Computed values

With r²SCAN, we obtain for LiZrNO (Pmmn) a CBM effective mass of 0.72 m_e. Calculations on Nb₅Se₄ (I4/m) with optB86b-vdW yield a density of electronic states g(E) within roughly 0.4 eV on either side of the Fermi level of 0.562 states/eV per atom.